Simulation summary

Crystal, Case, Theory, Remark, Heat of solution at saturation [eV], Change of volume [Å³ per solute atom]
D8m pentatungsten trisilicide, Hf in dilute solid solution, r2SCAN, it replaces W, 0.27, 4.6